First-principles data

MS-PBEl predicts that InLaSrZn (space group #216) has an average DOS within approximately ±0.2 eV of the Fermi level of 0.602 states/eV per atom and a ⟨vF⟩ of 3.664 10⁵ m/s. r²SCAN+rVV10 shifted to the HSE06 gap gives C3H2Cl3N3 (space group #14) a principal index of refraction at λ = 589 nm with vibration direction 34° from c of 1.69, a refractive index n at 45° from [100] (λ = 589 nm) of 1.80 and a n (E ∥ b, λ = 589 nm) of 1.96. r²SCAN gives AgRh2Zn9 (space group #123) a worst-axis resistivity scaling figure of merit ρ0 × λ of 20.2 ×10⁻¹⁶ Ω m². r²SCAN gives a Ni2Ga3/InAlAs2 (001) stack an interfacial energy σ of 1.30 J/m^2. r²SCAN gives Ba2Si (space group #62) (remark: may be too low, without LO-TO splitting) a maximum phonon frequency of 227 1/cm. PET-MAD-S 1.6 (machine-learned potential) gives LaRbSTe (space group #160) a B0 of 32 GPa. r²SCAN+rVV10 with HSE06 band edges predicts that a gallium atom occupying a germanium lattice site in Cl6Cs2Ge (space group #225) has a trap level Et − Ev (+1/0) of 1.03 eV, a trap depth Ec − Et (+1/0) of 2.44 eV, a trap level Et − Ev (0/−1) of 1.23 eV and a trap depth Ec − Et (0/−1) of 2.23 eV. GGA-PBEsol gives Hg2SSe3Zn2 (space group #160) a lowest optical phonon frequency at Γ (imaginary shown as negative) of 18.38 1/cm. r²SCAN gives As4HfNi3PdTiZr (space group #6) a Hf 5d orbital occupancy per atom of 3.1, a barycentre of the filled part of the Hf 5d band referenced to the Fermi energy of -3.30 eV, a Zr 4d orbital occupancy per atom of 3.2, a barycentre of the filled part of the Zr 4d band referenced to the Fermi energy of -3.08 eV, a Ti 3d orbital occupancy per atom of 3.0 and a barycentre of the filled part of the Ti 3d band referenced to the Fermi energy of -2.27 eV. DFT-LDA gives AgCu4Ti (space group #216) (shear strain of +1.5% between the [001] and [110] directions) an average DOS within approximately ±0.2 eV of the Fermi level of 0.692 states/eV per atom. GGA-PBEsol predicts that AgBrI5Sr (space group #1) (remark: doubtful: the average over energy may be far from the value at the Fermi level itself, and can even change the other way) has an average DOS within approximately ±0.2 eV of the Fermi level of 0.549 states/eV per atom. r²SCAN+rVV10 gives Be3HgO4 (space group #33) a ΔEf of -2.1 eV atom⁻¹. r²SCAN gives Ag5ScZn6 (space group #71) a B0 of 97 GPa. GGA-PBEsol gives Cd4S2SeTe (space group #8) a polycrystalline shear wave velocity of 1.676 km s⁻¹ and a Debye temperature from elastic constants of 185.8 K. r²SCAN+rVV10 predicts that ZrC (100) (Fm-3m) with a Co (10-11) (P63/mmc) overlayer has a separation work of 3.19 J/m^2, a minimum distance across the interface d_min of 1.94 Å and a contact potential difference Φ(Co) − Φ(ZrC) of 0.81 eV. r²SCAN gives O3ScTb (space group #62) (remark: 4f levels left out) a hydrostatic pressure coefficient of the energy gap of 9.7 meV/GPa, a theoretical ∂Eg/∂(ln V) of -1.72 eV, a theoretical slope of the minimum direct gap vs. ln(V/V0) of -1.72 eV and a bulk modulus (K) of 178 GPa.